{"compound": "tetragonal YSc2AlN", "space_group": "P4/mmm, #123", "method": "r²SCAN", "reflectivity for light of wavelength 450 nm [%]": 52, "reflectivity for light of wavelength 550 nm [%]": 53, "reflectivity for light of wavelength 633 nm [%]": 53, "reflectivity for light of wavelength 650 nm [%]": 52}